Crystal  Symmetry  Functional  Result
Fe$_2$P$_5$O$_{16}$  P2/c  r2SCAN+U  unit cell volume 634.8 Å³; number of formula units Z 2
Sc$_8$CO$_3$N$_4$  R$\bar{3}$m  r²SCAN  unit cell volume (hexagonal axes) 545.8 Å³; number of formula units Z 3; volume per atom 11.37 Å³
RbKAu$_2$C$_4$  P$\bar{4}$m2  GGA-PBEsol  unit cell volume 202.5 Å³; number of atoms in the cell 8
Sn2Cd2S3Se  Pmm2  HSE  unit cell volume 244.3 Å³; number of formula units Z 1; volume per atom 30.54 Å³
Ca$_3$NiAl$_3$Si$_2$  P$\bar{6}$2m  r²SCAN  unit cell volume 175.6 Å³; number of formula units Z 1
cubic double perovskite Sr2MnWO6  -  r²SCAN  unit cell volume 521.7 Å³; number of formula units Z 4
VOF$_3$  Pc  r2SCAN+rVV10  unit cell volume (Z = 2) 122.2 Å³
spinel ZnGa2O4  Fd-3m  GFN1-xTB (tight binding)  unit cell volume (56 atoms) 654.4 Å³; volume per atom 11.69 Å³
Ta$_2$Ag  I4/mcm  EAM (force field)  unit cell volume (Z = 4) 220.5 Å³
Zr3Ge2  P4/mbm  GGA-PBEsol  unit cell volume (Z = 2) 189.1 Å³
GeZrO$_3$  Amm2  GGA-PBE  unit cell volume 145.5 Å³; number of atoms in the cell 10
La$_2$AlI$_3$  P$\bar{6}$m2  r²SCAN  unit cell volume 933.4 Å³; number of formula units Z 4
Rb$_2$LiBi  Cmcm  r2SCAN+SOC  unit cell volume 665.7 Å³; number of atoms in the cell 16
Al$_2$PAs  P3m1  DFT-LDA  unit cell volume 84.79 Å³; number of atoms in the cell 4
Pt3Al4  C2/m  GGA-PBEsol  unit cell volume 239.8 Å³; number of atoms in the cell 14
Au$_4$Cu$_5$Zn  C2/m  GGA-PBEsol  unit cell volume (20 atoms) 278.1 Å³
In$_2$SbS  P4/mmm  HISS  unit cell volume (4 atoms) 99.31 Å³
TaZr$_3$CN$_3$  P4mm  vdW-DF3-opt2  unit cell volume 94.51 Å³; number of atoms in the cell 8
TiZn$_2$  P6$_3$/mmc  GGA-PBE  unit cell volume 182.5 Å³; number of atoms in the cell 12
LuWSe$_2$Br$_3$  C2  r2SCAN+rVV10  unit cell volume (Z = 8) 1544 Å³
Ag$_2$HgSnS$_2$TeSe  P1  GGA-PBEsol  unit cell volume (Z = 1) 213.3 Å³
Ag$_2$SbPS$_4$  C2/m  GGA-PBEsol  unit cell volume 296.7 Å³; number of formula units Z 2
GeCl3F3Si  C2/m  r2SCAN+D3(BJ)  unit cell volume (Z = 4) 738.4 Å³
V$_2$Co$_3$Pd  C2  GGA-PBEsol  unit cell volume (Z = 2) 139.9 Å³; volume per atom 11.66 Å³
SrIr$_2$Si$_2$  I4/mmm  r²SCAN  unit cell volume 179.0 Å³; number of atoms in the cell 10
ZnC2N4H2  P21/c  r2SCAN+rVV10  unit cell volume (Z = 2) 182.3 Å³
Li$_5$TlSn  R3m  r²SCAN  unit cell volume (hexagonal axes) 383.9 Å³; number of atoms in the cell 21
In$_2$GaB$_3$N$_3$P$_3$  P31m  GGA-PBE  unit cell volume (12 atoms) 160.7 Å³; volume per atom 13.39 Å³
Ta$_2$W$_2$C$_3$  Pmc2$_1$  r²SCAN  unit cell volume (14 atoms) 164.1 Å³
cubic perovskite PbSnO$_3$  Pm$\bar{3}$m  optB88-vdW  unit cell volume 69.11 Å³; number of atoms in the cell 5
V$_3$O$_4$  I4/mmm  MACE-MPA-0 (machine-learned potential)  unit cell volume (Z = 2) 153.7 Å³
CdSnBi2  Fm-3m  GGA-PBEsol  unit cell volume 441.9 Å³; number of formula units Z 4; volume per atom 27.62 Å³